Calculated properties

Calculations on MnAl2O5 (Cc, no. 9) with HSE06 yield a Young's modulus in HSE06 of 347 GPa, a shear modulus in HSE06 of 139 GPa, a bulk modulus in HSE06 of 231 GPa and a Young's modulus along the stiffest direction of 401 GPa.